[DFT-r2SCAN] HfAu5 intermetallic (C2/m, no. 12): Hf 5d orbital occupancy per atom = 3.1, Hf 5d-band center vs. EF (occupied states) = -3.42 eV, Au 5d orbital occupancy per atom = 9.7, Au 5d-band center vs. EF (occupied states) = -4.77 eV
[DFT-r2SCAN] Hf4Pd7Ga6 intermetallic (Im-3m, no. 229): optical reflectivity R at 450 nm = 46 %, optical reflectivity R at 550 nm = 45 %, optical reflectivity R at 633 nm = 48 %, optical reflectivity R at 650 nm = 50 %
[r2SCAN+rVV10 with HSE06 band edges] face-centered cubic Au (111) deposited on tetragonal RbAlF4 (001) (remark: this method failed a lab check: a barrier's change between two metals on one substrate): n-type Schottky barrier height = 7.14 eV, p-type Schottky barrier height = 2.52 eV
[r2SCAN+rVV10] AgGeInSe4 (I-4, no. 82), 300 K: upper cut-off frequency enclosing 50% of the integrated spectral thermal conductivity κ(ω) for 100 nm grains = 28 cm^-1, upper cut-off frequency enclosing 90% of the integrated spectral thermal conductivity κ(ω) for 100 nm grains = 65 cm^-1
[DFT-HSE06] NaAg2PuCl6 (R-3): computed smallest direct gap = 3.54 eV
[DFT-r2SCAN] Sr2In7 intermetallic (P-3m1, no. 164), (10-10) surface: E_surf = 0.5 J m-2
[DFT-r2SCAN] iron cobalt silicide (Fe3CoSi4) (R3, no. 146): cell volume per atom = 11 Å3/atom
[DFT-HSE06] magnesium cadmium oxide (Mg5CdO6) (P-3m1, no. 164): computed smallest direct gap = 4.13 eV
[DFT-r2SCAN] indium iridium selenide (InIrSe3) (R-3, no. 148): formation energy relative to the convex hull = 56 meV per atom, cohesive energy of the solid = 3.90 eV atom⁻¹, density = 8.06 g/cm³, formation energy with SOC = -0.477 eV atom⁻¹
[DFT-r2SCAN] V4Rh4Ir5 (I4/m): Drude plasma energy ħΩ_p = 3.40 eV, vF,rms = 2.73 ×10⁵ m/s, ρ0 × λ = 12.8 ×10⁻¹⁶ Ω m², min. plasma freq. = 3.14 eV, maximum Drude plasma frequency = 3.86 eV, resistivity–mean free path product along the best axis = 9.75 ×10⁻¹⁶ Ω m²
[DFT-HSE06] tetragonal SiS2 (I-42d), (101) surface, ending in half a plane of S over S and Si, from the bulk band edges: conduction band minimum below the vacuum level = 4.3 eV
[GAM] Ge2Hg2S3Te (Cm, no. 8) (remark: doubtful: the gap is so narrow that the bands may be crossed or inverted): computed min. direct gap = 0.765 eV